Calculated properties

| formula | method | result |
|---|---|---|
| P2<sub>1</sub>/c GeS<sub>2</sub>(001)/Fm-3m NaH(100) heterojunction | r2SCAN+rVV10 with HSE06 band edges | band offset VBM(GeS<sub>2</sub>) − VBM(NaH) -1.96 eV; band offset CBM(GeS<sub>2</sub>) − CBM(NaH) -3.40 eV |
| P4<sub>2</sub>/mnm MnO<sub>2</sub>(101)/R-3 MnTiO<sub>3</sub>(0001) heterojunction | r2SCAN+rVV10 with HSE06 band edges | band offset VBM(MnO<sub>2</sub>) − VBM(MnTiO<sub>3</sub>) -0.53 eV; band offset CBM(MnO<sub>2</sub>) − CBM(MnTiO<sub>3</sub>) -2.11 eV |